{"formula": "F₆PbSi", "sg": "R3̄m", "xc": "r2SCAN meta-GGA", "conventional cell volume (hexagonal axes, Z = 3) [Å³]": 289.2}
{"formula": "Ga₄Sb₂SnTe", "sg": "Fmm2", "xc": "r2SCAN meta-GGA", "conventional cell volume (96 atoms) [Å³]": 2824}
{"formula": "tetragonal BaO2", "sg": "I4/mmm", "xc": "PET-OMat-S+D3(BJ) (machine-learned potential)", "conventional cell volume [Å³]": 101.1, "number of atoms in the cell": 6, "volume per atom [Å³]": 16.85}
{"formula": "Ru₃Ti₂V", "sg": "P4/mmm", "xc": "r2SCAN meta-GGA", "conventional cell volume (6 atoms) [Å³]": 84.42}
{"formula": "BMnV", "sg": "Pnma", "xc": "r2SCAN meta-GGA", "conventional cell volume [Å³]": 116.9, "number of atoms in the cell": 12}
{"formula": "C₁₂H₁₀N₂", "sg": "Pc", "xc": "r²SCAN+rVV10", "conventional cell volume (Z = 2) [Å³]": 456.5}
{"formula": "AlMg₂Pt₃", "sg": "P4/mmm", "xc": "DFT (PBE)", "conventional cell volume (6 atoms) [Å³]": 93.18}
{"formula": "galena (PbS)", "xc": "r2SCAN meta-GGA", "conventional cell volume (Z = 4) [Å³]": 213.4}
{"formula": "Ge₂HfNi₃", "sg": "P6₃/mmc", "xc": "DFT (PBEsol)", "conventional cell volume (Z = 2) [Å³]": 158.0, "volume per atom [Å³]": 13.16}
{"formula": "Ga₂Pt₃Tm", "sg": "P6₃/mmc", "xc": "r2SCAN meta-GGA", "conventional cell volume [Å³]": 201.0, "number of atoms in the cell": 12}
{"formula": "ClF₂Li", "sg": "P6₃/mmc", "xc": "GAM", "conventional cell volume (Z = 2) [Å³]": 113.3}
{"formula": "CuLaPb", "sg": "P6₃mc", "xc": "r2SCAN meta-GGA", "conventional cell volume [Å³]": 152.7, "number of atoms in the cell": 6}
{"formula": "BaCd₂InSn", "sg": "P4/nmm", "xc": "r2SCAN meta-GGA", "conventional cell volume (10 atoms) [Å³]": 293.0, "volume per atom [Å³]": 29.30}
{"formula": "B31 NiSi", "xc": "r2SCAN meta-GGA", "conventional cell volume (Z = 4) [Å³]": 95.17}
{"formula": "BiCuNi₂O₆", "sg": "Pnma", "xc": "r²SCAN+U+rVV10", "conventional cell volume (Z = 4) [Å³]": 447.6}
{"formula": "CuNb₃O₂₀Ti₆", "sg": "C2", "xc": "HSE06 hybrid DFT", "conventional cell volume [Å³]": 713.4, "number of formula units Z": 2}
{"formula": "MoO₈VW₂", "sg": "Cmmm", "xc": "DFT (PBEsol)", "remark": "doubtful", "conventional cell volume [Å³]": 255.8, "number of atoms in the cell": 24}
{"formula": "Cs3LuBrCl5", "sg": "P1", "xc": "HISS", "conventional cell volume (Z = 1) [Å³]": 388.4}
{"formula": "B₂MgO₆Zr", "sg": "R3̄", "xc": "r2SCAN meta-GGA", "conventional cell volume (hexagonal axes, Z = 3) [Å³]": 295.8}
{"formula": "PaU3Sb5", "sg": "P63/mcm", "xc": "r²SCAN+rVV10", "conventional cell volume [Å³]": 487.6, "number of atoms in the cell": 18}
{"formula": "antiperovskite AlCTi₃", "xc": "MACE-MPA-0 (machine-learned potential)", "conventional cell volume [Å³]": 71.63, "number of atoms in the cell": 5, "volume per atom [Å³]": 14.33}
{"formula": "Bi₃F₁₁In₂O₂", "sg": "Pnma", "xc": "r²SCAN+rVV10", "conventional cell volume [Å³]": 978.5, "number of atoms in the cell": 72, "volume per atom [Å³]": 13.59}
{"formula": "AgSnSr", "sg": "P6̄m2", "xc": "MACE-MPA-0 (machine-learned potential)", "conventional cell volume (3 atoms) [Å³]": 83.59}
{"formula": "CoSn₈", "sg": "P6̄2m", "xc": "PET-OMat-S (machine-learned potential)", "conventional cell volume (9 atoms) [Å³]": 233.0}
{"formula": "GeYZr", "sg": "I4/mmm", "xc": "r2SCAN meta-GGA", "conventional cell volume [Å³]": 275.3, "number of atoms in the cell": 12}
{"formula": "Ca₄SeTe₃", "sg": "Cmmm", "xc": "WC", "conventional cell volume [Å³]": 476.6, "number of formula units Z": 2}
{"formula": "HfMn", "sg": "Pm3̄m", "xc": "r2SCAN meta-GGA", "conventional cell volume [Å³]": 35.68, "number of formula units Z": 1}
{"formula": "Au₂Pt", "sg": "P3̄m1", "xc": "vdW-DF3-opt1", "conventional cell volume (Z = 1) [Å³]": 49.50}
{"formula": "SnTe", "sg": "P3m1", "xc": "vdW-DF3-opt2", "conventional cell volume [Å³]": 69.41, "number of formula units Z": 1}
{"formula": "fluorite-type O₂Sn", "sg": "Fm3̄m", "xc": "rigid-ion Morse (force field)", "conventional cell volume (Z = 4) [Å³]": 130.5, "volume per atom [Å³]": 10.87}
{"formula": "YPtBi", "sg": "F-43m", "xc": "r²SCAN+rVV10", "conventional cell volume (Z = 4) [Å³]": 297.4}
{"formula": "AcBrMoO₄", "sg": "C2/m", "xc": "r2SCAN meta-GGA", "conventional cell volume (28 atoms) [Å³]": 600.9}